Calculated properties

r²SCAN gives SmBi2O4Br (P4/mmm, tetragonal) a unit cell volume (Z = 1) of 143.0 Å³ and a volume per atom of 17.87 Å³.
r²SCAN predicts that Li2SrSnS4 (I-42m, tetragonal) has a cell volume of 358.9 Å³ and a number of atoms in the cell of 16.
PET-MAD-S 1.6 (machine-learned potential) predicts that Pb2CdSe3 (Immm, orthorhombic) has a unit-cell volume (Z = 2) of 327.9 Å³.
r2SCAN+SOC gives TiRh3 (Pm-3m) a conventional cell volume (Z = 1) of 55.81 Å³.
r2SCAN+rVV10 gives LaScCo2GeSi (Imm2, orthorhombic) a unit cell volume of 435.0 Å³ and a number of formula units Z of 4.
r2SCAN+U gives CaAg2CrF8 (P2/m, monoclinic) a unit cell volume of 170.6 Å³ and a number of atoms in the cell of 12.
r²SCAN gives LiSn2As2 (R-3m, rhombohedral) a volume of the conventional unit cell (hexagonal axes, 15 atoms) of 356.6 Å³.
r²SCAN predicts that Mn2FeNiSb2 (P-4m2) has a unit cell volume (6 atoms) of 105.4 Å³.
r2SCAN-L predicts that Cs3Bi2I6Cl3 (P-3m1, trigonal) has a volume of the conventional unit cell of 607.6 Å³ and a number of formula units Z of 1.
PBE+D3(BJ) gives TiS2 (P-3m1, trigonal) a unit cell volume of 53.78 Å³ and a number of atoms in the cell of 3.
PBE predicts that rock-salt LiBr (Fm-3m) has a cell volume V of 167.4 Å³, a number of atoms in the cell of 8 and a volume per atom of 20.92 Å³.
PBEsol gives ThZn2 (P6/mmm, hexagonal) a unit cell volume (Z = 1) of 61.84 Å³.
PBEsol+SOC gives body-centered tetragonal In a volume of the unit cell (2 atoms) of 51.00 Å³ and a volume per atom of 25.50 Å³.
PET-OMAD-S (machine-learned potential) gives YTiB4 (Pmmm) a unit cell volume of 60.68 Å³ and a number of formula units Z of 1.
r²SCAN predicts that USn (R-3m, rhombohedral) has a volume of the conventional unit cell (hexagonal axes) of 142.7 Å³ and a number of atoms in the cell of 6.
r²SCAN predicts that Ca4GaAl (F-43m, cubic) has a conventional cell volume of 2956 Å³ and a number of atoms in the cell of 96.
r²SCAN gives Rb5KSOTe (P4mm, tetragonal) a volume of the unit cell of 406.4 Å³, a number of atoms in the cell of 9 and a volume per atom of 45.16 Å³.
PBEsol predicts that BaTaO3 (P63/mmc, hexagonal) has a unit cell volume of 288.0 Å³, a number of atoms in the cell of 20 and a volume per atom of 14.40 Å³.
PBEsol gives TaWMoP3 (Amm2) a volume of the conventional unit cell of 175.6 Å³ and a number of formula units Z of 2.
r²SCAN gives NaCuZnS2 (P3m1, trigonal) a cell volume (Z = 1) of 90.70 Å³.
r²SCAN predicts that Ti4BN2 (C2/m, monoclinic) has a unit-cell volume (Z = 2) of 160.6 Å³ and a volume per atom of 11.47 Å³.
PBE predicts that RhPtPb4 (I422, tetragonal) has a unit-cell volume of 284.6 Å³ and a number of formula units Z of 2.
PET-MAD-S 1.6 (machine-learned potential) gives Al2NP (P1, triclinic) a conventional cell volume (Z = 2) of 117.8 Å³.
r2SCAN+rVV10 gives Cs2NaTeBr6 (I4/mmm) a cell volume V of 731.6 Å³, a number of formula units Z of 2 and a volume per atom of 36.58 Å³.